crystal & symmetry & case & method & result \\
\hline
Mg4Cd2STe5 & P3m1 & - & HSE03+SOC & average DOS within approximately ±0.4 eV of the Fermi level 0.066 states/eV per atom \\
MgScPd6 & P4/mmm & - & HSE06 hybrid DFT & average DOS within approximately ±0.4 eV of the Fermi level 0.586 states/eV per atom \\
CaY3Ag4 & P4/mmm & neutral C in an interstitial position, 32-atom cell & SOGGA & average DOS within approximately ±0.4 eV of the Fermi level 0.690 states/eV per atom \\
Ta2Nb3VN6 & P-6m2 & Sn incorporated on the Nb sublattice (site 2 of 2), 1 in 12 & HSE06 hybrid DFT & average DOS within approximately ±0.4 eV of the Fermi level 0.192 states/eV per atom \\
NiCoGe4 & Cmmm & - & DFT-LDA & average DOS within approximately ±0.4 eV of the Fermi level 0.411 states/eV per atom \\
MgHfZr & P2_1/m & 2 + 2 superlattice & r2SCAN meta-GGA & average DOS within approximately ±0.4 eV of the Fermi level 0.633 states/eV per atom \\
CsCl-type ruthenium monosilicide & Pm-3m & Re incorporated on the Si sublattice, 1 in 16 & r2SCAN meta-GGA & average DOS within approximately ±0.4 eV of the Fermi level 0.201 states/eV per atom; spin polarisation in the vicinity of the Fermi level 10.27 %; total spin magnetic moment of the cell 2.308 Bohr magnetons; highest spin moment of any atom 1.507 Bohr magnetons \\
AlInSe2 & P4/mmm & 1 + 1 superlattice & rSCAN & average DOS within approximately ±0.4 eV of the Fermi level 0.411 states/eV per atom \\